HSE06 predicts that PaSiO4 (space group I41/amd) has a maximum absolute local magnetic moment on Pa (atomic-sphere integration) of 0.83 μB.

HSE06 gives SrMg30MnO32 (space group P4/mmm) a maximum absolute local magnetic moment on Mn (atomic-sphere integration) of 4.20 μB.

HSE06 predicts that HfVF6 (space group C2/m) has a maximum absolute local magnetic moment on V (atomic-sphere integration) of 2.29 μB.

HSE06 predicts that RbLa2Cl6 (space group C2/c) has a maximum absolute local magnetic moment on La (atomic-sphere integration) of 0.17 μB.

HSE06 predicts that AgNiBr4 (space group P2/m) has a maximum absolute local magnetic moment on Ni (atomic-sphere integration) of 1.65 μB, a maximum absolute local magnetic moment on Br (atomic-sphere integration) of 0.26 μB and a maximum absolute local magnetic moment on Ag (atomic-sphere integration) of 0.26 μB.

HSE06 gives NiP4O11 (space group P-1) a maximum absolute local magnetic moment on Ni (atomic-sphere integration) of 1.76 μB.

HSE06 predicts that RaMn2Cm2O7 (space group I4/mmm) has a magnitude of the largest Cm magnetic moment within an atomic sphere of 6.32 μB and a maximum absolute local magnetic moment on Mn (atomic-sphere integration) of 3.52 μB.

HSE06 gives Ag2MnFe2(PO4)3 (space group C2/c) a maximum absolute local magnetic moment on Mn (atomic-sphere integration) of 4.30 μB and a maximum absolute local magnetic moment on Fe (atomic-sphere integration) of 3.79 μB.